First-principles data

Formula, Symmetry, Theory, Result
FrCmS2, R-3m, r²SCAN+rVV10 shifted to the HSE06 gap, refractive index at long wavelengths 2.26; electronic permittivity 5.13; refractive index at 589 nm 2.39; birefringence at long wavelengths 0.089; birefringence at 589 nm 0.120; Abbe number 12
Rb4Mg2PbSn, No. 38, r²SCAN shifted to the HSE06 gap, refractive index at long wavelengths 3.41; electronic permittivity 11.6; refractive index at 589 nm 2.98; birefringence at long wavelengths 0.644; birefringence at 589 nm 1.756; onset of direct absorption at 1 per μm 0.73 eV